A15 IrMo3
functional: DFT (r2SCAN)
unit cell volume (8 atoms): 122.5 Å³
volume per atom: 15.31 Å³

MgPtF6 (R-3)
functional: DFT (r2SCAN)
volume of the unit cell (hexagonal axes): 294.0 Å³
number of formula units Z: 3

Sb2ScSi2Zr (P4mm, No. 99)
functional: optB86b-vdW
conventional cell volume (6 atoms): 122.5 Å³

CoNiB (Ima2)
functional: DFT (PBEsol)
cell volume V: 100.6 Å³
number of formula units Z: 4

SbGaS2Se (Cm)
functional: DFT (PBEsol)
unit cell volume: 277.2 Å³
number of formula units Z: 2

CsMg2NaSb2 (P4mm, No. 99)
functional: DFT (LDA)
cell volume V: 192.4 Å³
number of formula units Z: 1

Ba2O6TiZr (Fm-3m, No. 225)
functional: r²SCANh
cell volume: 545.2 Å³
number of atoms in the cell: 40

AlB2N3 (I-4m2)
functional: DFT (r2SCAN)
unit-cell volume: 87.53 Å³
number of atoms in the cell: 12